DFT results

When tetragonal Al2BiTe4 (space group I4/m) is calculated with hybrid DFT (HSE06), the theoretical VBM–CBM gap is 1.19 eV.
We ran DFT (r2SCAN) on tetragonal Cu2HfY (space group P4/mmm) and found that its imaginary part of the dielectric constant due to interband transitions at 0.5 eV is 32, its imaginary part of the dielectric constant due to interband transitions at 0.75 eV is 34, its imaginary part of the dielectric constant due to interband transitions at 1 eV is 38, its imaginary part of the dielectric constant due to interband transitions at 1.25 eV is 24, its imaginary part of the dielectric constant due to interband transitions at 1.5 eV is 15 and its imaginary part of the dielectric constant due to interband transitions at 2 eV is 12.
We ran r²SCAN with HSE06 band edges on Si substituting for Sb (SiSb) in tetragonal ScGeSbO6 (space group P42nm) (in the growth regime where the defect forms most readily) (remark: further charges may be stable) and found that its defect formation enthalpy with the Fermi energy at midgap is 2.28 eV.
We ran r²SCAN+rVV10 on monoclinic Tl2GeCl2F4 (space group C2/m) and found that its cell volume per atom is 19.0 Å3/atom.
When tetragonal PdBaGeSi2 (space group I4mm) is calculated with DFT (r2SCAN), the mean imaginary part of the interband dielectric function from 800 to 2500 nm is 31.
We ran hybrid DFT (HSE06) on tetragonal ordered AlSb0.5P0.5 (001) (space group I-42d) (top layer half a plane of Al, then SbP, from the bulk band edges) and found that its conduction band minimum below the vacuum level is 4.08 eV.
We ran DFT (r2SCAN) on monoclinic PbTl2Se3 (space group C2/m) and found that its average DOS within approximately ±0.4 eV of the Fermi level is 0.404 states/eV per atom.
We ran r²SCAN+U+rVV10 on monoclinic Pd3NiO4 (space group P2/m) (remark: the magnetic order is undecided) and found that its net spin moment is 0.22 μB/atom.
We ran DFT (r2SCAN) on Mo2CoB2 (space group Immm) and found that its mass per unit volume is 8.93 g/cc, its formation energy with respect to competing phases is -8 meV atom⁻¹, its cohesive energy is 6.11 eV atom⁻¹ and its density of states at the Fermi level is 0.52 per eV per atom.
When Si on B's site in SnB2O3F2 (space group P31m) is calculated with r²SCAN+rVV10 with HSE06 band edges (remark: further charges may be stable), the (-1/+1) CTL above the VBM is 4.45 eV and the (-1/+1) CTL below the CBM is 1.36 eV.
When orthorhombic Rh20Ca7B14 (space group Fmmm) is calculated with DFT (r2SCAN), the plasma energy is 2.89 eV, the rms electron group velocity at E_F is 4.65 ×10⁵ m/s, the product of resistivity and mean free path is 28.5 ×10⁻¹⁶ Ω m², the minimum plasma frequency is 2.62 eV, the largest principal plasma frequency is 3.20 eV and the figure of merit ρλ along the optimal transport axis is 23.7 ×10⁻¹⁶ Ω m².
We ran r²SCAN+rVV10 with HSE06 band edges on a Se-on-Cd antisite defect (SeCd) in tetragonal ordered Cd0.5Zn0.5Se (space group I-42d) and found that its luminescence band width at 300 K for capture of an electron by the defect with charge +1 is 0.39 eV.
We ran DFT (r2SCAN) on rhombohedral BiSn6In12 (space group R-3m) and found that its shortest In–Sn distance is 3.08 Å and its shortest In–Bi distance is 3.14 Å.
When tetragonal ZnBePo2 (space group I-42d) is calculated with HSE06+D3, the net spin moment is 0.00 μB/atom.
When F on O's site in BaSn2O2(OH)2 (space group P21/m) (site 4f at 0.15 0.5 0.72, in equilibrium with the phases into which the crystal would decompose) is calculated with r²SCAN+rVV10 with HSE06 band edges, the defect formation enthalpy with the Fermi energy at midgap is 0.86 eV.
We ran DFT (r2SCAN) on tetragonal MnMoV2 (space group P4/mmm) and found that its largest magnetic moment from the spin density integrated over an atomic sphere is 2.92 μ_B.